Task: estimate the r2SCAN+rVV10 result for Sr3Sc2HfAs6 [C2/m, monoclinic].
Answer: Drude plasma frequency 3.18 eV, RMS Fermi velocity 4.96 ×10⁵ m/s, ρλ 25.7 ×10⁻¹⁶ Ω m², lowest plasma frequency ωp 2.48 eV, largest principal value of ωp 3.49 eV and best-axis ρλ 21.5 ×10⁻¹⁶ Ω m²

Q: What does DFT (r2SCAN) give for Y3Co2Cu [P4/mmm, tetragonal]?
A: The 4d-projected electron count per Y site in the occupied bands is 2.3, the EF-referenced center of mass of the occupied Y 4d partial DOS is -1.80 eV, the 3d-projected electron count per Co site in the occupied bands is 7.8, the EF-referenced center of mass of the occupied Co 3d partial DOS is -1.75 eV, the 3d-projected electron count per Cu site in the occupied bands is 9.7 and the EF-referenced center of mass of the occupied Cu 3d partial DOS is -3.11 eV.

Q: What does r2SCAN shifted to the HSE06 gap give for KTlUO4 [I4mm, tetragonal]?
A: The photon energy hν at the 1 per micron onset of direct absorption is 3.98 eV, the calculated offset of the absorption onset above the band gap is 0.32 eV, the photon energy hν at the 10 per micron onset of direct absorption is 4.58 eV, the α at 589 nm (direct transitions only) is 0.00 per μm and the ideal solar conversion efficiency of a 0.5 micron thick PV cell without phonon-assisted absorption is 0.1 %.

Q: What does r2SCAN+U+rVV10 give for Rb3MnCl7 [P4/mbm, tetragonal]?
A: The ΔE_hull is 44 meV/atom and the density ρ is 3.00 g/cm3.

Q: What does hybrid DFT (HSE06) give for Rb3KAg2H6 [P-3m1, trigonal]?
A: The calculated smallest valence-to-conduction band separation at the same k-point is 3.21 eV and the calculated energy gap including spin-orbit interaction is 3.18 eV.

Q: What does DFT (r2SCAN) give for GaN covered by a-HfMgO3 (remark: a learned potential made the glass)?
A: The ρ (insulator) is 6.857 g/cm3 and the high-frequency dielectric constant of the insulator is 3.622.

Q: What does hybrid DFT (HSE06) give for Y3VO7 [C222_1, orthorhombic]?
A: The optical dielectric constant is 4.71, the index of refraction (n) is 2.17, the optical birefringence is 0.061, the below-bandgap Fresnel reflectance is 0.136 and the electronic contribution to the polarizability is 18.4 Å³ per formula unit.

Task: estimate the DFT (r2SCAN) result for Sc2Zr [C2/m, monoclinic] (remark: the magnetic order is undecided).
Answer: maximum atomic magnetic moment μ_max 0.23 μ_B, μ_0M_s 0.10 T, magnitude of the spin polarisation of the Fermi-level density of states 29 % and energy gain of the FM state over the most stable alternative spin configuration 2 meV per magnetic atom